We ran r2SCAN meta-GGA on MgCs$_{4}$C$_{16}$ (No. 164) and found that its lowest plasma energy E$_{p}$ over electric-field directions is 0.62 eV, its solar-weighted absorptance of a planar surface is 54 %, its quasi-static Q$_{LSPR}$ (−ε$_{1}$/ε$_{2}$) at 633 nm is 0.12, its reflectance at 633 nm is 25 %, its visible light transmittance of a film 10 nm thick is 81 % and its absolute reflectance anisotropy between polarizations at 633 nm is 31 points.
When Ga$_{3}$Ca (No. 141) (wavelength: 633, thickness: 10) is calculated with r²SCAN+rVV10, the lowest plasma energy E$_{p}$ over electric-field directions is 1.12 eV, the reflectance at 633 nm is 58 %, the quasi-static Q$_{LSPR}$ (−ε$_{1}$/ε$_{2}$) at 633 nm is 0.00, the CIE L* is 81, the a* value is 0.00 and the b* color value (+ yellow, − blue) is 0.00.
We ran r2SCAN meta-GGA on zirconium trichloride (ZrCl$_{3}$) (No. 167) and found that its lowest plasma energy E$_{p}$ over electric-field directions is 0.10 eV, its solar-weighted absorptance of a planar surface is 69 %, its quasi-static Q$_{LSPR}$ (−ε$_{1}$/ε$_{2}$) at 633 nm is 0.00, its reflectance at 633 nm is 36 % and its visible light transmittance of a film 10 nm thick is 98 %.
We ran r²SCAN+rVV10 on Cs$_{4}$BrF$_{2}$ (No. 166) and found that its lowest plasma energy E$_{p}$ over electric-field directions is 0.05 eV, its solar-weighted absorptance of a planar surface is 84 %, its quasi-static Q$_{LSPR}$ (−ε$_{1}$/ε$_{2}$) at 1550 nm is 0.00, its reflectance at 1550 nm is 56 % and its absolute reflectance anisotropy between polarizations at 1550 nm is 62 points.
We ran r²SCAN+rVV10 on Pd$_{2}$K$_{5}$As$_{2}$ (No. 63) (wavelength: 633, thickness: 10) and found that its lowest plasma energy E$_{p}$ over electric-field directions is 0.32 eV, its intermediate-to-maximum principal plasma frequency ratio is 0.31, its reflectance at 633 nm is 23 %, its quasi-static Q$_{LSPR}$ (−ε$_{1}$/ε$_{2}$) at 633 nm is 0.00, its CIE L* is 55 and its a* value is 2.
When Cu$_{4}$Li$_{13}$Cl$_{9}$ (No. 65) (wavelength: 729, thickness: 10) is calculated with r2SCAN meta-GGA, the lowest plasma energy E$_{p}$ over electric-field directions is 0.00 eV, the intermediate-to-maximum principal plasma frequency ratio is 0.83, the width of the transparency window above the lowest plasmon is 0.14 eV, the reflectance at 729 nm is 39 %, the quasi-static Q$_{LSPR}$ (−ε$_{1}$/ε$_{2}$) at 729 nm is 0.00 and the CIE L* is 62.
When niobium dioxide (NbO$_{2}$) (No. 60) (wavelength: 633, thickness: 200) is calculated with GGA-PBEsol, the lowest plasma energy E$_{p}$ over electric-field directions is 1.68 eV, the intermediate-to-maximum principal plasma frequency ratio is 0.67, the width of the transparency window above the lowest plasmon is 0.71 eV, the reflectance at 633 nm is 44 %, the quasi-static Q$_{LSPR}$ (−ε$_{1}$/ε$_{2}$) at 633 nm is 0.47 and the CIE L* is 64.
We ran GGA-PBEsol on NiSr$_{7}$Ge (No. 187) (wavelength: 633, thickness: 10) and found that its lowest plasma energy E$_{p}$ over electric-field directions is 2.14 eV, its intermediate-to-maximum principal plasma frequency ratio is 0.96, its reflectance at 633 nm is 66 %, its quasi-static Q$_{LSPR}$ (−ε$_{1}$/ε$_{2}$) at 633 nm is 1.05, its CIE L* is 83 and its a* value is -2.